1. CsMgCuSe2 (space group Cmme): PET-OMat-S (machine-learned potential) cell volume (20 atoms) 594.3 Å³, volume per atom 29.72 Å³
2. bismuth selenochloride (space group P6₃mc, #186): rVV10 cell volume (Z = 2) 181.4 Å³